First-principles data

compound	symmetry	case	theory	remark	result
HgMnS2	Pna21	-	r2SCAN	-	largest atomic moment 4.12 μB; magnetisation 0.00 T; lead of parallel spins over the best other order -103 meV per magnetic atom
ordered In0.25Al0.5Ga0.25P0.75As0.25	Pm, No. 6	-	PBEsol	-	volume 22.1 Å³ per atom
Mg3Au2Ga	P4/mmm, No. 123	-	r2SCAN	-	reflectance (450 nm) 80 %; reflectance (550 nm) 88 %; reflectance (633 nm) 90 %; reflectance (650 nm) 90 %
C13H9BrOS	P21	-	r2SCAN+rVV10	-	electrons per atom (filled shells, C 2p) 2.8; band centre from the valence band top (filled shells, C 2p) -4.74 eV; electrons per atom (filled shells, H 1s) 0.7; band centre from the valence band top (filled shells, H 1s) -6.02 eV; electrons per atom (filled shells, O 2p) 4.6; band centre from the valence band top (filled shells, O 2p) -3.01 eV
MgVP4O12	C2/c, No. 15	-	r2SCAN+U and HSE06	-	highest polar longitudinal frequency 1379 cm-1
TbMoB4	Pbam	-	r2SCAN shifted to the HSE06 gap	-	refractive index at 589 nm (along a) 3.78; refractive index at 589 nm (along b) 4.04; refractive index at 589 nm (along c) 3.83
BiFe(BO3)2	R-3	-	r2SCAN+U	-	free path beyond which half of the heat is carried at 300 K by the Boltzmann equation in r2SCAN+U 25.1 nm; share of the heat-carrying phonons' scattering that is by four-phonon collisions at 300 K by the Boltzmann equation in r2SCAN+U 8.2 %
Sr8Ga2Ge	C2/m, No. 12	-	r2SCAN	-	field gradient Vzz (Ga) -5.08 ×10²¹ V/m²; field gradient's asymmetry (Ga) 0.82; quadrupole coupling size (Ga) 21.0 MHz; highest NQR line (Ga) 11.6 MHz; field gradient Vzz (Ge) 3.89 ×10²¹ V/m²; field gradient's asymmetry (Ge) 0.10
Pd2Ga on InAlP2(001)	-	-	r2SCAN	-	interface energy 0.75 J/m²
rhombohedral GdOF	-	temp. 600 K	r2SCAN	-	cubic forces at classical thermal displacements percent of harmonic 21; four phonon percent of heat carrying phonons scattering 9; tunnelling percent of conductivity 12
ZnNi4O5	C2/m, No. 12	temp. 600 K	r2SCAN+U	-	frequency below which heat is carried in 100 nm grains (50%) 111 cm-1; frequency below which heat is carried in 100 nm grains (90%) 280 cm-1
Ba4Ru3O10	Cmce, No. 64	-	HSE06	-	calculated band gap 1.64 eV
Ga3NPSb	P3m1, No. 156	-	PET-OMat-S (machine-learned potential)	without LO-TO splitting	highest zone-center phonon 516 cm⁻¹
Ca2Pd4GaAs3	P-4m2, No. 115	-	r2SCAN	-	unscreened plasma energy of free electrons 4.41 eV; least unscreened plasma energy over polarisations 3.81 eV; lowest plasmon 14.02 eV; plasmonic quality −ε1/ε2 at 633 nm 0.81; sunlight absorbed by an opaque piece 38 %; daylight through a 10 nm film 47 %
PaHBr2	P63/mmc	-	r2SCAN+rVV10	-	spin polarisation of current 100 %
NbRhZn	Imm2, No. 44	-	r2SCAN	-	volume 15.0 Å³ per atom